{"compound": "amorphous Mg0.8Ba0.2O1 on monolayer WS2", "method": "r2SCAN with hybrid band edges", "remark": "a learned potential made the glass; this method failed its lab check", "conduction-band offset ΔEc (insulator minus the semiconductor) [eV]": 3.209, "valence-band offset ΔEv (barrier for holes from the semiconductor into the insulator) [eV]": 0.093}
{"compound": "BaFe4InO7", "space_group": "P21", "method": "r2SCAN+U", "electron effective mass mn* (density of states) [m_e]": 0.25, "NC (300 K) [per cm³]": 3.1e+18, "separation between the lowest conduction band and the next one of the same spin [eV]": 1.24, "energy of the opposite-spin conduction band minimum above the CBM [eV]": 0.16, "hole mass [m_e]": 24, "hole DOS effective mass [m_e]": 16}
{"compound": "Hf-Zr-Rh compound HfZrRh", "space_group": "P4/mmm, no. 123", "method": "DFT-r2SCAN", "imaginary part of the interband dielectric function at 0.5 eV": 75, "imaginary part of the interband dielectric function at 0.75 eV": 47, "imaginary part of the interband dielectric function at 1 eV": 29, "imaginary part of the interband dielectric function at 1.25 eV": 23, "imaginary part of the interband dielectric function at 1.5 eV": 24, "imaginary part of the interband dielectric function at 2 eV": 26}
{"compound": "ordered AgInSe1.5S0.5", "space_group": "C2, no. 5", "method": "r2SCAN and r2SCAN+rVV10", "total (electronic + ionic) dielectric constant": 11}